DFT results

monoclinic Ga6MgPt (C2/m, no. 12) / r2SCAN / density of states at the Fermi energy 0.32 per eV per atom